Computed values

When LaAgOS in P4/nmm is calculated with perturbation theory (r²SCAN), the electronic permittivity, as AMSET was given it is 6.2.

When ZrI2 in P6_3/mmc (temperature: 900, bands: hse06, carriers: holes, doping: 19) is calculated with perturbation theory (r²SCAN), the electronic permittivity, as AMSET was given it is 10.9.

When Cd3Zn2TeSe4 in Imm2 is calculated with perturbation theory (r²SCAN), the electronic permittivity, as AMSET was given it is 6.9.

When Sr6GeN2Se in Pmn2_1 (temperature: 600, bands: hse06, carriers: holes, doping: 19) is calculated with perturbation theory (r²SCAN), the electronic permittivity, as AMSET was given it is 8.7.